DFT results

| Crystal | Symmetry | Method | Result |
|---|---|---|---|
| Na3Sr2UTe6 | C2/m, #12 | r2SCAN+rVV10 | ΔE to next VB (same spin) 0.00 eV |
| Zr4AsTe5 | C2/m | r2SCAN meta-GGA | K$_0$ 53 GPa |